## NbRu₅ (Cmmm), using the NbNi₅ cell parameters
DFT-r2SCAN results
mean NN distance: 2.494 Å
average distance from the Ru site to its 12 nearest neighbors: 2.531 Å